Bi1 Ge1 Se1 Te2 in C2, no. 5, -1% biaxial strain in the (001) plane / rVV10 / average volume per atom: 32.7 A^3/atom
As1 Ni1 O6 Rh1 in P-31c, no. 163, at 600 K / r²SCAN+U / cubic anharmonic force as a percentage of the harmonic force at classical thermal displacements: 18 / four-phonon share of heat-carrying phonon scattering in per cent: 8 / tunnelling contribution as a percentage of thermal conductivity: 7
I4/mcm TiSb2(101) on Pnma PtSi(101) / r²SCAN+rVV10 / ideal work of separation (W_sep): 2.06 J/m^2 / shortest nearest-neighbour distance across the interface: 2.62 angstrom / work function difference (film minus the substrate): -0.690 eV
intermetallic NbWCu2Al4 in C222, no. 21, P-4m2 order / r²SCAN / density of states N(E) averaged over approximately E_F ± 0.4 eV: 0.578 states/eV per atom / total-energy difference E − E(ordered C2): 6.742 meV/atom
Rb3Y2AcSe6 in C2/m / r²SCAN+rVV10 / average Rb Bader charge: 0.79 e / average Y Bader charge: 1.99 e / average Ac Bader charge: 2.00 e / average Se Bader charge: -1.39 e
Cu2MoSe4 in I-42m / r²SCAN+SOC (remark: The undoped crystal's own electrons and holes change the coefficient by 10 μV/K or more up to 10¹⁸ per cm³ at 900 K, and the second set's often at heavier doping and lower temperature too. Those values hang on the gap, and on giving electrons and holes the same relaxation time. r2SCAN usually makes a gap too narrow. HSE06 gives these bands a gap of 1.51 eV) / intrinsic S_aa(600 K): 335 μV K⁻¹ / intrinsic S_aa(900 K): 294 μV K⁻¹ / thermoelectric power of the undoped crystal parallel to the c axis at 600 K: 248 μV K⁻¹ / thermoelectric power of the undoped crystal parallel to the c axis at 900 K: 146 μV K⁻¹
YRhBC in P4/nmm / r²SCAN / number of electrons in occupied 4d states per Y atom: 1.8 / number of electrons in occupied 4d states per Rh atom: 8.2 / DOS-weighted average of E − E_F over occupied Rh 4d states: -2.60 eV / number of electrons in occupied 2p states per B atom: 2.4 / number of electrons in occupied 2p states per C atom: 3.3 / DOS-weighted average of E − E_F over occupied C 2p states: -2.32 eV
As1 La8 S3 Te4 in R-3m, no. 166 / r²SCAN+rVV10 / plasma frequency ω_p: 2.39 eV / root-mean-square Fermi velocity: 4.20 ×10⁵ m/s / ρλ: 39.2 ×10⁻¹⁶ Ω m² / minimum unscreened plasma frequency: 1.61 eV / maximum Drude plasma frequency: 2.69 eV / product of bulk resistivity and mean free path (ρ_0λ) along the optimal axis: 31.6 ×10⁻¹⁶ Ω m²
scandium technetium germanide (Sc2TcGe2) in P4/mbm, no. 127 / anisotropic Eliashberg theory in r²SCAN / anisotropic Eliashberg Tc with the r2SCAN functional (incl. SOC correction, if any): 2.8 K
titanium oxide (Ti19O30) in P1, no. 1 / r²SCAN+U / elastic stiffness C44: 79.0 GPa / elastic stiffness C55: 74.6 GPa / elastic stiffness C66: 63.0 GPa / elastic stiffness C14: 5.8 GPa / elastic stiffness C15: 2.2 GPa / elastic stiffness C16: 8.9 GPa
rubidium tin fluoride (RbSnF3) in R-3, no. 148 / rev-vdW-DF2 / ρ: 4.11 g/cc / energy above the lowest-energy combination of other phases: 19 meV/atom
H2 Mg1 O6 Se2 in P2_1/c, no. 14 / r²SCAN / shear modulus G: 27.6 GPa / elastic modulus: 68.0 GPa / Poisson's ratio ν: 0.23 / ρ: 3.51 g/cc / bulk modulus: 41.6 GPa / universal anisotropic index: 1.4
LiNdGeO4 in Pbcn / r²SCAN / magnitude of the Ge quadrupole coupling constant: 30.2 MHz / highest-frequency Ge NQR line: 5.03 MHz
intermetallic YPdZn4 in F-43m, no. 216 / r²SCAN / number of electrons in occupied 4d states per Y atom: 2.8 / DOS-weighted average of E − E_F over occupied Y 4d states: -3.16 eV / number of electrons in occupied 4d states per Pd atom: 9.4 / DOS-weighted average of E − E_F over occupied Pd 4d states: -3.50 eV / number of electrons in occupied 3d states per Zn atom: 10 / DOS-weighted average of E − E_F over occupied Zn 3d states: -8.25 eV
YFeGa5 in P4/mmm / r²SCAN / principal component of the electric field gradient at the yttrium site: -1.06 ×10²¹ V/m² / η of the EFG at Y: 0.00 / principal component of the electric field gradient at the iron site: 1.44 ×10²¹ V/m² / η of the EFG at Fe: 0.00
magnesium scandium arsenide (Mg2ScAs2) in P-3m1, no. 164, -2% biaxial strain in the (10-10) plane / r²SCAN+D3(BJ) / average volume per atom: 19.9 A^3/atom
tantalum niobium boride (TaNb4B6) in Cmmm, no. 65 / r²SCAN / Ta 5d projected DOS at the Fermi level (states/eV per Ta atom): 0.41 / Nb 4d projected DOS at the Fermi level (states/eV per Nb atom): 0.50 / B 2p projected DOS at the Fermi level (states/eV per B atom): 0.063
Cu6FeGeS8 in F-43m / r²SCAN+SOC / spin magnetization μ₀M: 0.10 T
cesium potassium calcium antimonide (CsKCa2Sb2) in P4mm, no. 99 / SCAN (remark: doubtful) / hole conductivity effective mass (directional harmonic mean): 1.117 m0
intermetallic TiTaRe3 in Fmm2, no. 42, at 20 GPa / GGA-PBEsol / density of states N(E) averaged over approximately E_F ± 0.2 eV: 0.594 states/eV per atom
4H-SiC in P6_3mc, no. 186, ruthenium interstitial, in the growth that favours it most / r²SCAN with HSE06 band edges / formation energy with the Fermi level at midgap: 8.11 eV
C24H26Cd2N4O10 in P-1, no. 2 / r²SCAN+rVV10 / bulk modulus K: 21 GPa
potassium scandium telluride (K3ScTe3) in C2/m, no. 12 / r²SCAN+SOC / r2SCAN gap with SOC: 1.94 eV
hafnium zirconium indium carbide (Hf3ZrIn2C2) in P3m1, no. 156 / r²SCAN / a-axis lattice constant: 3.326 angstrom / cell length c: 14.86 angstrom / ρ: 10.27 g/cc / nearest-neighbor distance averaged over all atoms: 2.489 angstrom
intermetallic AgAu2Zn6 in C2/m, no. 12 / r²SCAN / R at λ = 450 nm: 72 % / R at λ = 550 nm: 71 % / R at λ = 633 nm: 71 % / R at λ = 650 nm: 72 %
NbW2 in P-3m1 / r²SCAN / principal component of the electric field gradient at the niobium site: 2.77 ×10²¹ V/m² / η of the EFG at Nb: 0.00 / magnitude of the Nb quadrupole coupling constant: 21.5 MHz / highest-frequency Nb NQR line: 3.58 MHz / principal component of the electric field gradient at the tungsten site: -2.76 ×10²¹ V/m² / η of the EFG at W: 0.00
ruthenium oxide (Ru2O5) in C2/c, no. 15, fluorine-on-oxygen substitution (site 2 of 3), 1 in 20 / PBEsol+DMFT / largest paramagnetic-state d-shell local moment at long times: 0.460 μB / largest instantaneous d-shell moment m_inst: 1.709 μB
intermetallic MgPd5Zn2(100) surface in I4/mmm, no. 139, 8.2 Å film / r²SCAN / work function: 4.47 eV
a-Zr0.9Al0.1O1.95 on 4H-SiC / r²SCAN with hybrid band edges (remark: a learned potential made the glass) / valence band offset (VBO, hole barrier): 2.078 eV
europium palladium germanide (EuPdGe3) in I4mm, no. 107 / r²SCAN / bulk modulus K: 86 GPa
molybdenum oxide (MoO3) in R3c, no. 161, conduction electrons / r²SCAN+SOC / Seebeck coefficient S at T = 600 K and doping concentration 1e+18 cm⁻³: -755 μV K⁻¹ / Seebeck coefficient S at T = 600 K and doping concentration 1e+19 cm⁻³: -557 μV K⁻¹ / Seebeck coefficient S at T = 600 K and doping concentration 1e+20 cm⁻³: -360 μV K⁻¹ / Seebeck coefficient S at T = 600 K and doping concentration 1e+21 cm⁻³: -177 μV K⁻¹
amorphous Al67Si25Sr8 oxide / r²SCAN with HSE06's shift (remark: a learned potential made the glass) / calculated optical gap E_opt from Tauc extrapolation: 5.833 eV / refractive index at a wavelength of 633 nm: 1.627